DFT results

When the (10-13) surface of Mn4Co4Ni in P-3m1 is calculated with r2SCAN meta-GGA, the surface formation energy is 2.0 J/m^2.
When the (001) HgCN2 surface in P21/c, #14 (N-terminated, with N and C beneath) is calculated with r2SCAN+rVV10, the surface formation energy is 0.2 J/m^2.
When the (201) intermetallic YCoGa surface in Pnma, #62 is calculated with r2SCAN meta-GGA, the surface formation energy is 1.5 J/m^2.
When the (11-20) intermetallic Co3Zn surface in P-6m2, #187 (7.5 Å film) is calculated with HSE12s (remark: doubtful: it includes the strain energy of another functional's geometry), the surface formation energy is 0.9 J/m^2.